Formula  Symmetry  Method  Colour CIELAB (L*)  Colour CIELAB (a*)  Colour CIELAB (b*)  Colour CIELAB (C*)
Mg5Ag2  C2/c  r²SCAN  93  0.00  0.00  1